Compound, Space group, System, Method, "Share of κ_lat due to interband phonon tunnelling at 300 K (r2SCAN, Boltzmann equation, mass substitution on one element) [%]", "4-phonon to total scattering rate ratio τ_4ph⁻¹/τ_tot⁻¹ for heat-carrying modes with one element's mass rescaled (phonon BTE, r2SCAN, 300 K) [%]", "Phonon mean free path at 50% cumulative lattice thermal conductivity at 300 K (BTE, r2SCAN, one element's mass changed) [nm]", Lattice thermal conductivity along the a axis at 300 K from the Boltzmann transport equation in r2SCAN with the atomic mass of one element changed [W/(m K)], Phonon thermal conductivity along the b axis at T = 300 K from r²SCAN Boltzmann transport calculations with the mass of one atomic species modified [W/(m K)], Phonon thermal conductivity in the c direction at 300 K from the BTE with r2SCAN force constants and one element assigned a different mass [W/(m K)]
ZnHfN2, P3m1, "temperature: 300, mass of: N, mass: 4.0", "Boltzmann equation in r2SCAN, with N's mass set to 4", 1.68, 7.9, 40.5, 11.48, 11.48, 8.10
Sc4In2O9, P-3c1, "temperature: 300, mass of: In, mass: 45.0", "Boltzmann equation in r2SCAN, with In's mass set to 45", 7.22, 4.0, 55.1, 13.66, 13.66, 14.01
NdYI3, C2/m, "temperature: 300, mass of: I, mass: 35.5", "Boltzmann equation in r2SCAN+rVV10, with I's mass set to 35.5", 2.96, 5.6, 34.0, 1.03, 5.33, 1.47